First-principles data

With LDA, we obtain for ScIn2AlN4 [R-3m] (+2.4% (0001) biaxial strain) a computed min. direct gap of 1.846 eV.
With r²SCAN+U, we obtain for Sr2CrSbO6 [C2/m] a second-order elastic constant C44 of 36.5 GPa, a second-order elastic constant C55 of 106 GPa, a second-order elastic constant C66 of 44.7 GPa, a second-order elastic constant C15 of 1.0 GPa, a second-order elastic constant C25 of -10.5 GPa and a second-order elastic constant C35 of -4.1 GPa.
Calculations on Bi2NiUO8 [Cmmm] with r²SCAN+U yield an orbital-resolved DOS at EF for Bi 6s (eV⁻¹ per Bi atom) of 0.21, an orbital-resolved DOS at EF for Bi 6p (eV⁻¹ per Bi atom) of 0.008, an orbital-resolved DOS at EF for Ni 3d (eV⁻¹ per Ni atom) of 0.017, an orbital-resolved DOS at EF for U 6d (eV⁻¹ per U atom) of 0.028, an orbital-resolved DOS at EF for U 5f (eV⁻¹ per U atom) of 0.31 and an orbital-resolved DOS at EF for O 2p (eV⁻¹ per O atom) of 0.12.
Calculations on Au2InTe4 [I41/amd] with r²SCAN+rVV10 yield a reflectivity at 450 nm of 39 %, a reflectivity at 550 nm of 49 %, a reflectivity at 633 nm of 47 % and a reflectivity at 650 nm of 46 %.
Calculations on MgAgInSe2S [P1] (50% unlike-species pairs, P1 ordering) with r²SCAN yield an energy relative to the Cm ordering of -12.40 meV per atom.
With r²SCAN+rVV10 with HSE06 band edges, we obtain for trigonal CaCd2As2(0001) contacted by tetragonal Y2BiO2(103) (remark: this method failed a lab check: a barrier's change between two metals on one substrate) an n-type Schottky barrier height of 0.46 eV and a p-type Schottky barrier height of 0.45 eV.
Calculations on CsRbSeS [P3m1] with r²SCAN+rVV10 yield an electron band mass of 0.43 m₀.
Calculations on Pnma LaYO3(100) on Pmc21 ScAlN2(010) [wurtzite (10-10)] with r²SCAN+rVV10 with HSE06 band edges yield a valence band offset of LaYO3 with respect to ScAlN2 of -1.49 eV and a conduction band offset of LaYO3 with respect to ScAlN2 of 0.658 eV.
Calculations on ScGaBr4 [C2/m] with r²SCAN+rVV10 yield an energy per unit area required to peel a layer from the bulk of 10.5 meV Å⁻², an E_exf per atom of 52 meV per atom, an exfoliation energy from a more stable stacking of 10.7 meV Å⁻² and a monolayer IP of 5.95 eV.
Calculations on Hg4SSeTe2 [I-42m] ([110] axis strained uniaxially by +2.4%) with optB88-vdW yield a computed band gap of 0.0 eV.
Calculations on Na3Sc3SnO8 [R-3m] with r²SCAN yield an electron band mass of 0.55 m₀.
Calculations on LaMoO3 [Pnma] with r²SCAN+U yield a calculated density of 6.98 g cm⁻³.
With PET-OMat-S (machine-learned potential), we obtain for HfV3Mg2C2 [P3m1] (remark: without LO-TO splitting) a highest phonon wavenumber at q = 0 (without LO–TO splitting) of 662 cm-1.
Calculations on Co8TiMn3Ga4 [Pm-3m] with SevenNet-0 (machine-learned potential) (remark: without LO-TO splitting) yield a highest phonon wavenumber at q = 0 (without LO–TO splitting) of 263 cm-1.
Calculations on Fe5B3 [I4/mcm] with r²SCAN yield a square root of the c-axis mean-square displacement (MSD) of Fe at 298 K of 0.058 Å, a u_rms of Fe perpendicular to c at 298 K of 0.056 Å, a square root of the c-axis mean-square displacement (MSD) of B at 298 K of 0.072 Å and a u_rms of B perpendicular to c at 298 K of 0.066 Å.
With r²SCAN+rVV10, we obtain for Cs4SrSn3Se9 [R3] an incompressibility of 20 GPa.